First-principles data

A sheet of Bi2SSe2 [R-3m] (2 layers) was studied in SevenNet-l3i5+D3(BJ) (machine-learned potential), where its cleaving energy equals 0.40 J/m2.

Within PBE+D3(BJ), a sheet of Sb2Se3 [Pnma] (1 layer) is found to have a cleaving energy of 0.55 J/m2.

A two-dimensional structure of WVS3Te [Pmn2_1] (1-layer) was studied in PBE+D3(BJ), where its cleaving energy equals 0.62 J/m2.

A two-dimensional structure of β-gallium monosulfide [P6_3/mmc] (thickness of 2 layers) was studied in MACE-MPA-0+D3(BJ) (machine-learned potential), where its cleaving energy equals 0.32 J/m2.

A two-dimensional structure of CuSnO2 [P4mm] (thickness of 2 layers) was studied in PBE+D3(BJ), where its cleaving energy equals 0.39 J/m2.

A sheet of V2CO2 [I-4m2] (1 layer) was studied in PBE+D3(BJ), where its cleaving energy equals 0.46 J/m2.

Within PBE+D3(BJ), a two-dimensional structure of FeVS2Te2 [Cm] (1-layer) is found to have a cleaving energy of 0.70 J/m2.

A two-dimensional structure of CuFeCl4 [C2/m] (thickness of 2 layers) was studied in rev-vdW-DF2, where its cleaving energy equals 0.23 J/m2.

A two-dimensional structure of ordered SnS1.5Se0.5 [Pm] (1-layer) was studied in rev-vdW-DF2, where its cleaving energy equals 0.33 J/m2.

A two-dimensional structure of W2MoS6 [Cm] (1-layer) was studied in PBE+D3(BJ), where its cleaving energy equals 0.54 J/m2.

Within rev-vdW-DF2, a two-dimensional structure of Hf2SnS6 [C2/m] (1-layer) is found to have a cleaving energy of 0.30 J/m2.

Within r2SCAN+D3(BJ), a two-dimensional structure of WSeTe [P-3m1] (thickness of 4 layers) is found to have a cleaving energy of 0.49 J/m2.

A two-dimensional structure of SnSSe [C2/m] (thickness of 3 layers) was studied in r2SCAN+D3(BJ), where its cleaving energy equals 0.30 J/m2.

A sheet of 2H-NbSe2 [P63/mmc] (2 layers) was studied in LDA, where its cleaving energy equals 0.37 J/m2.

A two-dimensional structure of HfSnS2Se2 [Pm] (thickness of 2 layers) was studied in PBE+D3(BJ), where its cleaving energy equals 0.37 J/m2.

Within PET-OMat-S+D3(BJ) (machine-learned potential), a two-dimensional structure of 3R-molybdenum(IV) selenide (thickness of 5 layers) is found to have a cleaving energy of 0.56 J/m2.

A two-dimensional structure of Ga2Te2ClI [P2/m] (thickness of 4 layers) was studied in PET-MAD-S 1.6+D3(BJ) (machine-learned potential), where its cleaving energy equals 0.21 J/m2.

A two-dimensional structure of 4H-stannic sulfide (thickness of 4 layers) was studied in PBE+D3(BJ), where its cleaving energy equals 0.33 J/m2.

A two-dimensional structure of α-germanium(II) selenide (thickness of 4 layers) was studied in LDA, where its cleaving energy equals 0.46 J/m2.

A sheet of Hf2Zr3S10 [C2/m] (1 layer) was studied in PBE+D3(BJ), where its cleaving energy equals 0.40 J/m2.

A sheet of WMoO6 [Pm] (1 layer) was studied in vdW-DF-C09, where its cleaving energy equals 0.56 J/m2.

A sheet of BiSbTe2Se [R3m] (1 layer) was studied in r2SCAN+D3(BJ) (remark: doubtful: it includes the strain energy of another functional's geometry), where its cleaving energy equals 0.32 J/m2.

Within rev-vdW-DF2, a two-dimensional structure of MoSeTe [P6_3mc] (1-layer) is found to have a cleaving energy of 0.40 J/m2.

Within r2SCAN+rVV10, a two-dimensional structure of MnPS3 (manganese thiophosphate) [C2/m] (1-layer) (remark: not the ground state) is found to have a cleaving energy of 0.26 J/m2.